Computed values

At the r²SCAN with HSE06's shift level, non-crystalline Si₀.₁₆Sb₀.₁₂Te₀.₄₉S₀.₂₃ (remark: a learned potential made the glass; this method failed a lab check: Tauc gap, between like materials) shows a calculated Tauc bandgap Eg of 1.035 eV.

At the r²SCAN with HSE06's shift level, amorphous Al51Si49 oxynitride with 37% N (remark: a learned potential made the glass) shows a calculated Tauc bandgap Eg of 5.302 eV and a n(633 nm) of 1.761.

At the r²SCAN with HSE06's shift level, amorphous Si87Ca13 oxynitride with 14% N (remark: a learned potential made the glass) shows a calculated Tauc bandgap Eg of 5.845 eV and a n(633 nm) of 1.560.

According to r²SCAN with HSE06's shift, non-crystalline Hf₀.₅₃Ta₀.₃₁Si₀.₁₆O₂.₁₅₅ (remark: a learned potential made the glass) has a calculated Tauc bandgap Eg of 4.980 eV and a n(633 nm) of 2.018.